Calculated properties

CsGeO$_{6}$I (#149); HSE; volume of the unit cell 150.9 Å³; number of formula units Z 1
Cu2In (C2/m); AM05; unit cell volume 175.9 Å³; number of atoms in the cell 12
Li2MgZnF6 (P4/mmm); rev-vdW-DF2; cell volume (10 atoms) 122.8 Å³
pyrite PtP$_{2}$; r²SCAN; volume of the unit cell (12 atoms) 187.7 Å³
ScNbPd$_{6}$ (#123); GGA-PBEsol; volume of the unit cell (8 atoms) 120.9 Å³
rock-salt HfC (#225); GGA-PBEsol; volume of the unit cell (8 atoms) 97.66 Å³; volume per atom 12.21 Å³
ThSi2-type YSi$_{2}$; LDA; unit cell volume (Z = 4) 219.2 Å³
Ca6GaN5 (P63/mcm); r²SCAN+rVV10; unit cell volume 411.1 Å³; number of formula units Z 2
PbGe3STe3 (Cm); WC; unit cell volume 416.4 Å³; number of formula units Z 2; volume per atom 26.03 Å³
Ag$_{3}$AuGeSb$_{3}$ (#123); r²SCAN; unit cell volume (Z = 1) 181.5 Å³
B$_{2}$AsN (#115); PBEsol0; cell volume (Z = 1) 37.13 Å³
Sn$_{4}$HgPbS$_{2}$Te$_{4}$ (#8); PET-OMat-S (machine-learned potential); unit cell volume (Z = 2) 768.7 Å³; volume per atom 32.03 Å³
Sr$_{2}$P (#166); vdW-DF2; unit cell volume (hexagonal axes, Z = 3) 390.4 Å³; volume per atom 43.38 Å³
CuCd(SeO$_{3}$)$_{2}$ (#14); HSE06+D3; cell volume 553.6 Å³; number of atoms in the cell 40; volume per atom 13.84 Å³
L12 HfPt$_{3}$; LDA; unit-cell volume 62.03 Å³; number of atoms in the cell 4
Cs$_{3}$Al$_{2}$H$_{3}$F$_{6}$ (#194); r²SCAN+rVV10; volume of the conventional unit cell 503.4 Å³; number of formula units Z 2